Simulation summary

Task: estimate the r²SCAN result for Ba6Au2O (P21/c).
Answer: unit-cell volume 698.2 Å³, number of atoms in the cell 18 and volume per atom 38.79 Å³

Q: What does GGA-PBEsol give for CaMg2Bi2 (P-3m1)?
A: The unit-cell volume (5 atoms) is 147.4 Å³ and the volume per atom is 29.49 Å³.

Q: What does r²SCAN give for B5BeNbZr2 (Amm2)?
A: The unit-cell volume (Z = 2) is 184.3 Å³.

Q: What does r²SCAN give for Pd6InSn (P-6m2)?
A: The unit-cell volume is 128.6 Å³ and the number of atoms in the cell is 8.

Q: What does r²SCAN give for BaBiBrZn (R-3m)?
A: The unit-cell volume (hexagonal axes, Z = 6) is 837.2 Å³.

Q: What does GGA-PBE give for AsGaILi (R3m)?
A: The unit-cell volume (hexagonal axes, 12 atoms) is 335.0 Å³.

Q: What does HSE give for B2GaSb3 (Imm2)?
A: The unit-cell volume (Z = 2) is 252.7 Å³.

Q: What does vdW-DF2 give for Ge2BiNbO6 (R3)?
A: The unit-cell volume (hexagonal axes) is 522.6 Å³ and the number of atoms in the cell is 30.

Q: What does r²SCAN give for As4Sr3 (Fdd2)?
A: The unit-cell volume is 1614 Å³, the number of atoms in the cell is 56 and the volume per atom is 28.82 Å³.

Task: estimate the SevenNet-l3i5 (machine-learned potential) result for Ti3Ni4Ge2SnSi (Imm2).
Answer: unit-cell volume (22 atoms) 319.6 Å³

Task: estimate the r2SCAN+U result for Mo2NiO8Pb (P-3m1).
Answer: unit-cell volume 188.2 Å³, number of formula units Z 1 and volume per atom 15.68 Å³

Q: What does r2SCAN+D3(BJ) give for tetradymite-type Te2Bi2Se (R-3m)?
A: The unit-cell volume (hexagonal axes, Z = 3) is 494.0 Å³.

Q: What does r2SCAN+rVV10 give for AgBiOTe (P4/nmm)?
A: The unit-cell volume (Z = 2) is 166.9 Å³.

Task: estimate the r²SCAN result for AlBeGaGeN4 (Pc).
Answer: unit-cell volume (Z = 2) 160.8 Å³

Q: What does r²SCAN give for Ir3Ti4 (P-1)?
A: The unit-cell volume (14 atoms) is 209.0 Å³.

Q: What does GGA-PBEsol give for HfSi2Zr (Pmc2_1)?
A: The unit-cell volume (8 atoms) is 135.9 Å³ and the volume per atom is 16.99 Å³.

Q: What does MACE-MPA-0 (machine-learned potential) give for FeAg3 (Pm-3m) (remark: not the ground state)?
A: The unit-cell volume (Z = 1) is 67.03 Å³ and the volume per atom is 16.76 Å³.

Task: estimate the r²SCAN result for MgCr5Se8 (F-43m).
Answer: unit-cell volume (Z = 4) 1211 Å³

Task: estimate the r²SCAN result for MoGaAl4 (P6322).
Answer: unit-cell volume 181.6 Å³, number of atoms in the cell 12 and volume per atom 15.13 Å³

Task: estimate the r²SCAN result for CsNa2RbSSe (Amm2).
Answer: unit-cell volume 1474 Å³, number of formula units Z 8 and volume per atom 30.71 Å³

Q: What does OFR2 give for O4ScTa (I-4m2)?
A: The unit-cell volume (Z = 2) is 157.4 Å³.

Q: What does AM05 give for CdCeCsSe3 (Cmcm)?
A: The unit-cell volume (Z = 4) is 799.0 Å³.

Task: estimate the GGA-PBE result for OV (Pm-3m).
Answer: unit-cell volume (Z = 3) 60.12 Å³ and volume per atom 10.02 Å³

Task: estimate the PET-OMat-S (machine-learned potential) result for HfN (P6_3/mmc).
Answer: unit-cell volume 46.86 Å³ and number of formula units Z 2

Q: What does r²SCAN give for AlAsBiIn (P222_1)?
A: The unit-cell volume is 240.6 Å³ and the number of formula units Z is 2.

Task: estimate the rigid-ion Morse (force field) result for O4SiTi (F-43m).
Answer: unit-cell volume 480.4 Å³ and number of atoms in the cell 24

Q: What does r2SCAN+rVV10 give for La6PdTe5 (C2/m)?
A: The unit-cell volume is 789.8 Å³ and the number of atoms in the cell is 24.

Q: What does EAM (force field) give for D023 Al3Ti (I4/mmm)?
A: The unit-cell volume (Z = 4) is 272.3 Å³.

Q: What does LAK give for zinc-blende BeS (F-43m)?
A: The unit-cell volume is 117.2 Å³ and the number of formula units Z is 4.

Task: estimate the r2SCAN+rVV10 result for BaRb2Sn2Te4 (C2/m).
Answer: unit-cell volume (Z = 2) 705.2 Å³

Q: What does r2SCAN+rVV10 give for L12 Ni3Pt (Pm-3m)?
A: The unit-cell volume is 47.19 Å³, the number of formula units Z is 1 and the volume per atom is 11.80 Å³.

Q: What does GGA-PBEsol give for Ca2HfO4 (I4/mmm)?
A: The unit-cell volume is 195.2 Å³ and the number of formula units Z is 2.